First-principles data

* Y2Zn2O5 [C2/c]: r2SCAN cell volume V 1026 Å³, number of formula units Z 8
* Ca3NbAu4 [P4/mmm]: r2SCAN unit cell volume (Z = 1) 174.0 Å³
* WTi₃N₆ [P6₃/mcm]: r2SCAN volume of the conventional unit cell 218.4 Å³, number of atoms in the cell 20
* CdTi [P4/nmm]: PBEsol cell volume 72.73 Å³, number of atoms in the cell 4
* Al₄CuPt [R-3m]: r2SCAN cell volume (hexagonal axes, 18 atoms) 296.6 Å³
* B2 CuPd: AM05 volume of the unit cell (2 atoms) 25.93 Å³, volume per atom 12.97 Å³
* HgRb₂F₆ [Fm-3m]: MS0 unit cell volume (36 atoms) 660.1 Å³, volume per atom 18.33 Å³
* AgCuInGaTe4 [I-4]: r2SCAN cell volume V (16 atoms) 487.5 Å³
* C2F4 [P21/c]: rev-vdW-DF2 cell volume V 146.9 Å³, number of formula units Z 2
* PbIrScMg [F-43m]: PET-OMat-S (machine-learned potential) volume of the conventional unit cell 303.6 Å³, number of formula units Z 4, volume per atom 18.97 Å³
* MnAu [Pm-3m]: MACE-MPA-0 (machine-learned potential) (remark: not the ground state) volume of the unit cell 33.29 Å³, number of formula units Z 1, volume per atom 16.64 Å³
* W₃InO₉ [P6mm]: r2SCAN volume of the conventional unit cell (13 atoms) 180.6 Å³
* zinc-blende copper monobromide: SCAN volume of the conventional unit cell (8 atoms) 178.8 Å³
* ZrTi3Si8 [Amm2]: PET-MAD-S 1.6 (machine-learned potential) volume of the conventional unit cell (24 atoms) 355.2 Å³
* Pd₁₂TiY₃ [Im-3m]: r2SCAN volume of the conventional unit cell (32 atoms) 529.9 Å³
* Sn₃Co₄Hf₈Sb [Cm]: r2SCAN unit cell volume (32 atoms) 620.4 Å³, volume per atom 19.39 Å³